First-principles data

Q: What does r2SCAN+SOC give for holes in Sr3In2P4 (space group Pnnm) (remark: The undoped crystal's own electrons and holes change the coefficient by 10 μV/K or more up to 10¹⁸ per cm³ at 900 K, and the second set's often at heavier doping and lower temperature too. Those values hang on the gap, and on giving electrons and holes the same relaxation time. r2SCAN usually makes a gap too narrow. HSE06 gives these bands a gap of 1.33 eV)?
A: The maximum PF/τ at 300 K with a Seebeck coefficient of at least 100 μV/K in magnitude is 6.0 ×10¹⁰ W/(m K² s).

Task: estimate the r2SCAN+SOC result for holes in Bi3AlO6 (space group Cmc21).
Answer: maximum PF/τ at 300 K 15 ×10¹⁰ W/(m K² s), maximum PF/τ at 600 K 25 ×10¹⁰ W/(m K² s) and maximum PF/τ at 900 K 28 ×10¹⁰ W/(m K² s)

Q: What does r2SCAN+SOC give for holes in orthorhombic BaLaAuTe2S (space group #63) (remark: The undoped crystal's own electrons and holes change the coefficient by 10 μV/K or more up to 10¹⁸ per cm³ at 900 K, and the second set's often at heavier doping and lower temperature too. Those values hang on the gap, and on giving electrons and holes the same relaxation time. r2SCAN usually makes a gap too narrow)?
A: The maximum PF/τ at 300 K is 6.5 ×10¹⁰ W/(m K² s), the maximum PF/τ at 600 K is 21 ×10¹⁰ W/(m K² s) and the maximum PF/τ at 900 K is 34 ×10¹⁰ W/(m K² s).

Task: estimate the HSE06+SOC result for free carriers (electrons) in tetragonal In2Te5 (space group #87).
Answer: maximum PF/τ at 300 K 22 ×10¹⁰ W/(m K² s), maximum PF/τ at 600 K 61 ×10¹⁰ W/(m K² s) and maximum PF/τ at 900 K 89 ×10¹⁰ W/(m K² s)

Q: What does HSE06+SOC give for free carriers (electrons) in monoclinic Li2Nb4O11 (space group #12)?
A: The maximum PF/τ at 300 K is 8.5 ×10¹⁰ W/(m K² s), the maximum PF/τ at 600 K is 15 ×10¹⁰ W/(m K² s) and the maximum PF/τ at 900 K is 19 ×10¹⁰ W/(m K² s).

Task: estimate the r2SCAN+SOC result for holes in rhombohedral ordered BaSe0.5S0.5 (space group #166).
Answer: maximum PF/τ at 300 K with a Seebeck coefficient of at least 100 μV/K in magnitude 23 ×10¹⁰ W/(m K² s)

Q: What does HSE06+SOC give for free carriers (electrons) in tetragonal Rh2WO6 (space group #136)?
A: The maximum PF/τ at 300 K with a Seebeck coefficient of at least 100 μV/K in magnitude is 3.3 ×10¹⁰ W/(m K² s).

Task: estimate the HSE06+SOC result for free carriers (electrons) in spinel Ag2MoO4.
Answer: maximum PF/τ at 300 K with a Seebeck coefficient of at least 100 μV/K in magnitude 3.7 ×10¹⁰ W/(m K² s)

Task: estimate the r2SCAN+SOC result for electrons in Ca7H12Cl2 (space group P-6).
Answer: maximum PF/τ at 300 K 14 ×10¹⁰ W/(m K² s), maximum PF/τ at 600 K 27 ×10¹⁰ W/(m K² s) and maximum PF/τ at 900 K 32 ×10¹⁰ W/(m K² s)

Task: estimate the HSE06+SOC result for free carriers (electrons) in cubic CsYbBr3 (space group #221).
Answer: maximum PF/τ at 300 K 2.4 ×10¹⁰ W/(m K² s), maximum PF/τ at 600 K 7.7 ×10¹⁰ W/(m K² s) and maximum PF/τ at 900 K 21 ×10¹⁰ W/(m K² s)

Task: estimate the HSE06+SOC result for free carriers (electrons) in pentahydrite (MgSO4·5H2O).
Answer: maximum PF/τ at 300 K 3.0 ×10¹⁰ W/(m K² s), maximum PF/τ at 600 K 8.5 ×10¹⁰ W/(m K² s) and maximum PF/τ at 900 K 15 ×10¹⁰ W/(m K² s)

Q: What does r2SCAN+SOC give for holes in monoclinic Zn3O(SO4)2 (space group #11)?
A: The maximum PF/τ at 300 K is 6.2 ×10¹⁰ W/(m K² s), the maximum PF/τ at 600 K is 10 ×10¹⁰ W/(m K² s) and the maximum PF/τ at 900 K is 12 ×10¹⁰ W/(m K² s).